DFT results

## NbO2F (space group Amm2)
r²SCAN shifted to the HSE06 gap results
refractive index at long wavelengths: 2.06
electronic permittivity: 4.26
refractive index at 589 nm: 2.16
birefringence at long wavelengths: 0.357
birefringence at 589 nm: 0.425
Abbe number: 14

## VRhPt4 (space group Cmc21)
r²SCAN with spin–orbit coupling results
orbital moments (spins along a, V): 0.011 μB

## Pd6CuAu (space group P2/m)
PET-OMat-S (machine-learned potential) results
lowest optical phonon at the zone centre (negative if imaginary): 53.98 cm⁻¹

## HfTiN2S (space group I4mm), under biaxial strain of +1% in the (001) plane, other dimensions fixed
PET-OMAD-S (machine-learned potential) results
remark: without LO-TO splitting
highest zone-center phonon frequency: 641 cm⁻¹

## Co4Si5 (space group P21/m)
r2SCAN meta-GGA results
colour CIELAB (L*): 73
colour CIELAB (a*): 0.00
colour CIELAB (b*): 1
colour CIELAB (C*): 1

## AsH (space group Ama2)
rev-vdW-DF2 results
remark: doubtful: it relaxed to a cell whose proportions differ from the given one's by over 8%
lowest optical phonon at the zone centre (negative if imaginary): 55.94 cm⁻¹

## Pt7Ni4 (space group P-1)
PET-OMat-S (machine-learned potential) results
shear modulus (Hill average): 71.85 GPa
Young's modulus (Hill average): 194.3 GPa
Poisson's ratio (Hill average): 0.352
longitudinal speed of sound in a polycrystal: 4.277 km/s
transverse speed of sound in a polycrystal: 2.044 km/s
elastic Debye temperature: 283.6 K

## Rb2ZnGeS4 (space group Fddd)
r²SCAN+rVV10 results
mean Bader basin volume (Rb): 28.7 Å³
mean Bader basin volume (Zn): 13.5 Å³
mean Bader basin volume (Ge): 12.5 Å³
mean Bader basin volume (S): 34.1 Å³

## YMg2Cu9 (space group P63/mmc)
r2SCAN meta-GGA results
mean Bader charge (Y): 1.71 e
mean Bader charge (Mg): 1.55 e
mean Bader charge (Cu): -0.54 e

## K2TlTiCl6 (space group P-1)
r²SCAN+U+rVV10 shifted to the HSE06 gap results
refractive index at long wavelengths: 1.78
electronic permittivity: 3.17
refractive index at 589 nm: 1.83
birefringence at long wavelengths: 0.034
birefringence at 589 nm: 0.039
Abbe number: 22

## SiS (space group Cmc21)
HSE06 with spin–orbit coupling results
undoped conductivity over relaxation time (600 K): 0.0019 ×10¹⁸ per Ω m s
undoped conductivity over relaxation time (900 K): 0.050 ×10¹⁸ per Ω m s

## Bi2Te3 (space group Fmm2), electron transport
r²SCAN with spin–orbit coupling results
remark: The undoped crystal's own electrons and holes change the coefficient by 10 μV/K or more up to 10¹⁸ per cm³ at 300 K, up to 10¹⁹ at 600 K and up to 10²⁰ at 900 K, and the second set's often at heavier doping and lower temperature too. Those values hang on the gap, and on giving electrons and holes the same relaxation time. r2SCAN usually makes a gap too narrow. HSE06 gives these bands a gap of 0.17 eV
highest power factor over relaxation time (with a coefficient of at least 100 microvolt per K, 900 K): 13 ×10¹⁰ W/(m K² s)

## PbCu(SO4)(OH)2 (space group P21/m)
HSE06 hybrid DFT results
electronic permittivity: 3.29
refractive index: 1.81
birefringence: 0.049
reflectance below the gap: 0.084
electronic polarisability: 12.6 Å³ per formula unit
experiment: refractive index 1.83 (linarite, at 589 nm, birefringent, single value), size of the birefringence 0.05 (linarite)

## Ga5NAs3Bi (space group R3m)
HSE06 hybrid DFT results
density of states within about 0.2 eV of the Fermi level: 0.099 states/eV per atom

## Nb2Rh3In2 (space group R-3m)
r2SCAN meta-GGA results
field gradient Vzz (Nb): 11.4 ×10²¹ V/m²
field gradient's asymmetry (Nb): 0.00
quadrupole coupling size (Nb): 87.8 MHz
highest NQR line (Nb): 14.6 MHz
field gradient Vzz (In): -4.12 ×10²¹ V/m²
field gradient's asymmetry (In): 0.00

## YAl3N4(10-1) (space group Cm)
DFT-LDA results
surface energy: 1.5 J/m²

## La2PN (space group R-3m)
HSEsol results
volume: 22 Å³ per atom

## Y3ZnTe (space group C2/m)
r²SCAN+rVV10 results
bulk modulus: 61 GPa

## Hg3AsCl2Br (space group Pm)
v2-sregTM results
calculated smallest direct gap: 0.512 eV

## Sr4V4O11 (space group Pm)
HSE06 hybrid DFT results
calculated band gap: 1.3 eV

## LiTlInI3 (space group P21/m)
r²SCAN+rVV10 results
electrons per atom (filled shells, I 5p): 5.4
band centre from the valence band top (filled shells, I 5p): -2.14 eV

## SrCrTi(PO4)3 (space group R3c)
r²SCAN+U results
energy above hull: 2 meV/atom
density: 3.35 g/cm³

## Cd2Se3S (space group P21)
HSE06 hybrid DFT results
calculated band gap: 1.6 eV

## Ga2O3 (space group R3m)
r2SCAN meta-GGA results
elastic constant (C11): 348 GPa
elastic constant (C12): 233 GPa
elastic constant (C13): 110 GPa
elastic constant (C33): 351 GPa
elastic constant (C44): 95.1 GPa
elastic constant (C14): 18.2 GPa

## Sr2Mg2Sb3 (space group C2/m), T/K = 600
r²SCAN+rVV10 results
cubic forces at classical thermal displacements percent of harmonic: 29
four phonon percent of heat carrying phonons scattering: 17
tunnelling percent of conductivity: 16

## ScGaSi (space group C2/m)
r2SCAN meta-GGA results
elastic constant (C11): 191 GPa
elastic constant (C12): 59.7 GPa
elastic constant (C13): 34.4 GPa
elastic constant (C22): 176 GPa
elastic constant (C23): 77.3 GPa
elastic constant (C33): 172 GPa

## KTlSeO3 (space group P-3m1)
r2SCAN meta-GGA results
mean electron effective mass: 0.74 electron masses

## SrZnAs0.5Sb0.5F (space group P4/nmm), random solid solution
HSE06 hybrid DFT results
calculated band gap: 1.0 eV

## LiGd2RuO6 (space group P21/c)
r²SCAN shifted to the HSE06 gap results
refractive index at 589 nm (at 9° from c): 2.42
refractive index at 589 nm (nearly perpendicular to the bc plane): 2.45
refractive index at 589 nm (along b): 2.49

## Y2NBi (space group P4/nmm), -2% (110) biaxial strain
PET-OMAD-S (machine-learned potential) results
lowest optical phonon at the zone centre (negative if imaginary): 50.76 cm⁻¹

## PtTl2F6 (space group P-3m1)
r2SCAN meta-GGA results
formation energy: -1.9 eV per atom

## PtNiAl3 (space group P3m1)
PET-OMat-S (machine-learned potential) results
bulk modulus: 140 GPa